lithium calcium germanate (Li2CaGeO4) (No. 121) was studied in r²SCAN, where its constant-volume heat capacity at 50 K equals 15.2 J/(mol K), its constant-volume heat capacity at 100 K equals 50.4 J/(mol K), its constant-volume heat capacity at 200 K equals 111.2 J/(mol K), its constant-volume heat capacity at 298 K equals 146.4 J/(mol K), its constant-volume heat capacity at 600 K equals 182.4 J/(mol K) and its constant-volume heat capacity at 1000 K equals 192.8 J/(mol K). TiGeO₄ (No. 119) was studied in r²SCAN, where its constant-volume heat capacity at 50 K equals 7.8 J/(mol K), its constant-volume heat capacity at 100 K equals 32.4 J/(mol K), its constant-volume heat capacity at 200 K equals 78.6 J/(mol K), its constant-volume heat capacity at 298 K equals 105.6 J/(mol K), its constant-volume heat capacity at 600 K equals 135.6 J/(mol K) and its constant-volume heat capacity at 1000 K equals 144.0 J/(mol K). MgZnTe₂ (No. 122) was studied in r2SCAN+rVV10, where its constant-volume heat capacity at 50 K equals 39.6 J/(mol K), its constant-volume heat capacity at 100 K equals 69.2 J/(mol K), its constant-volume heat capacity at 200 K equals 89.6 J/(mol K), its constant-volume heat capacity at 298 K equals 94.8 J/(mol K), its constant-volume heat capacity at 600 K equals 98.4 J/(mol K) and its constant-volume heat capacity at 1000 K equals 99.2 J/(mol K). Within r2SCAN+rVV10, BaAu2SnSe4 (I222) is found to have a constant-volume heat capacity at 50 K of 103.2 J/(mol K), a constant-volume heat capacity at 100 K of 154.4 J/(mol K), a constant-volume heat capacity at 200 K of 184.8 J/(mol K), a constant-volume heat capacity at 298 K of 192.8 J/(mol K), a constant-volume heat capacity at 600 K of 197.6 J/(mol K) and a constant-volume heat capacity at 1000 K of 199.2 J/(mol K). Rb₂NiF₄ (No. 139) was studied in r2SCAN+U, where its constant-volume heat capacity at 50 K equals 43.4 J/(mol K), its constant-volume heat capacity at 100 K equals 95.9 J/(mol K), its constant-volume heat capacity at 200 K equals 142.8 J/(mol K), its constant-volume heat capacity at 298 K equals 158.2 J/(mol K), its constant-volume heat capacity at 600 K equals 170.1 J/(mol K) and its constant-volume heat capacity at 1000 K equals 172.9 J/(mol K). CaMgSn (No. 189) was studied in r²SCAN, where its constant-volume heat capacity at 50 K equals 23.7 J/(mol K), its constant-volume heat capacity at 100 K equals 50.7 J/(mol K), its constant-volume heat capacity at 200 K equals 67.2 J/(mol K), its constant-volume heat capacity at 298 K equals 71.1 J/(mol K), its constant-volume heat capacity at 600 K equals 73.8 J/(mol K) and its constant-volume heat capacity at 1000 K equals 74.4 J/(mol K). Within r2SCAN+rVV10, Ag2GaAlTe4 (I-4) is found to have a constant-volume heat capacity at 50 K of 92.8 J/(mol K), a constant-volume heat capacity at 100 K of 146.4 J/(mol K), a constant-volume heat capacity at 200 K of 181.6 J/(mol K), a constant-volume heat capacity at 298 K of 190.4 J/(mol K), a constant-volume heat capacity at 600 K of 197.6 J/(mol K) and a constant-volume heat capacity at 1000 K of 198.4 J/(mol K). Within r²SCAN, PZT 50/50 (Pb2ZrTiO6) (No. 99) is found to have a constant-volume heat capacity at 50 K of 55 J/(mol K), a constant-volume heat capacity at 100 K of 107 J/(mol K), a constant-volume heat capacity at 200 K of 173 J/(mol K), a constant-volume heat capacity at 298 K of 204 J/(mol K), a constant-volume heat capacity at 600 K of 235 J/(mol K) and a constant-volume heat capacity at 1000 K of 244 J/(mol K). AgMnSnSe₄ (No. 74) was studied in r²SCAN, where its constant-volume heat capacity at 50 K equals 71.4 J/(mol K), its constant-volume heat capacity at 100 K equals 128.8 J/(mol K), its constant-volume heat capacity at 200 K equals 160.3 J/(mol K), its constant-volume heat capacity at 298 K equals 168.0 J/(mol K), its constant-volume heat capacity at 600 K equals 172.9 J/(mol K) and its constant-volume heat capacity at 1000 K equals 174.3 J/(mol K). FeC₆H₂O₄N₂·2H₂O (No. 2) was studied in r2SCAN+rVV10, where its constant-volume heat capacity at 50 K equals 40 J/(mol K), its constant-volume heat capacity at 100 K equals 97 J/(mol K), its constant-volume heat capacity at 200 K equals 178 J/(mol K), its constant-volume heat capacity at 298 K equals 239 J/(mol K), its constant-volume heat capacity at 600 K equals 361 J/(mol K) and its constant-volume heat capacity at 1000 K equals 433 J/(mol K). Within r2SCAN+rVV10, NaCl-type sodium bromide (NaBr) is found to have a constant-volume heat capacity at 50 K of 22.4 J/(mol K), a constant-volume heat capacity at 100 K of 38.8 J/(mol K), a constant-volume heat capacity at 200 K of 46.6 J/(mol K), a constant-volume heat capacity at 298 K of 48.4 J/(mol K), a constant-volume heat capacity at 600 K of 49.6 J/(mol K) and a constant-volume heat capacity at 1000 K of 49.8 J/(mol K). In the lab, it shows a heat capacity of 51.38 J/(mol K) (298 K). SrAgTeF (P4/nmm) was studied in r²SCAN, where its constant-volume heat capacity at 50 K equals 45.2 J/(mol K), its constant-volume heat capacity at 100 K equals 74.4 J/(mol K), its constant-volume heat capacity at 200 K equals 91.6 J/(mol K), its constant-volume heat capacity at 298 K equals 96.0 J/(mol K), its constant-volume heat capacity at 600 K equals 98.8 J/(mol K) and its constant-volume heat capacity at 1000 K equals 99.6 J/(mol K). GaAlVF₆ (No. 149) was studied in r2SCAN+U, where its constant-volume heat capacity at 50 K equals 45.9 J/(mol K), its constant-volume heat capacity at 100 K equals 89.1 J/(mol K), its constant-volume heat capacity at 200 K equals 153.0 J/(mol K), its constant-volume heat capacity at 298 K equals 184.5 J/(mol K), its constant-volume heat capacity at 600 K equals 212.4 J/(mol K) and its constant-volume heat capacity at 1000 K equals 220.5 J/(mol K). Within r²SCAN, potassium bismuth tungstate (KBiW2O8) (No. 15) is found to have a constant-volume heat capacity at 50 K of 58 J/(mol K), a constant-volume heat capacity at 100 K of 119 J/(mol K), a constant-volume heat capacity at 200 K of 191 J/(mol K), a constant-volume heat capacity at 298 K of 230 J/(mol K), a constant-volume heat capacity at 600 K of 276 J/(mol K) and a constant-volume heat capacity at 1000 K of 290 J/(mol K). Cu₂Ge₂AsP₃ (No. 5) was studied in r²SCAN, where its constant-volume heat capacity at 50 K equals 46.4 J/(mol K), its constant-volume heat capacity at 100 K equals 101.6 J/(mol K), its constant-volume heat capacity at 200 K equals 160.0 J/(mol K), its constant-volume heat capacity at 298 K equals 179.2 J/(mol K), its constant-volume heat capacity at 600 K equals 194.4 J/(mol K) and its constant-volume heat capacity at 1000 K equals 197.6 J/(mol K). Sc₂SiS (No. 166) was studied in r²SCAN, where its constant-volume heat capacity at 50 K equals 12.4 J/(mol K), its constant-volume heat capacity at 100 K equals 44.4 J/(mol K), its constant-volume heat capacity at 200 K equals 78.4 J/(mol K), its constant-volume heat capacity at 298 K equals 89.2 J/(mol K), its constant-volume heat capacity at 600 K equals 96.8 J/(mol K) and its constant-volume heat capacity at 1000 K equals 98.8 J/(mol K).